Q: What does r²SCAN give for Mg5AlSn4 in P4/mmm, tetragonal?
A: The ε2 at 3 eV excluding the intraband (Drude) term is 8.7 and the ε2 at 5 eV excluding the intraband (Drude) term is 2.2.

Task: estimate the r²SCAN result for YW2Si2C in P4/mmm.
Answer: ε2 at 3 eV excluding the intraband (Drude) term 14 and ε2 at 5 eV excluding the intraband (Drude) term 8.7

Q: What does r²SCAN give for Ca2HfTaAs4 in P2/m, monoclinic?
A: The ε2 at 0.5 eV excluding the intraband (Drude) term is 10, the ε2 at 0.75 eV excluding the intraband (Drude) term is 11, the ε2 at 1 eV excluding the intraband (Drude) term is 13, the ε2 at 1.25 eV excluding the intraband (Drude) term is 13, the ε2 at 1.5 eV excluding the intraband (Drude) term is 12 and the ε2 at 2 eV excluding the intraband (Drude) term is 8.8.

Task: estimate the r²SCAN result for TiNbPd in P4/nmm, tetragonal.
Answer: ε2 at 3 eV excluding the intraband (Drude) term 19 and ε2 at 5 eV excluding the intraband (Drude) term 12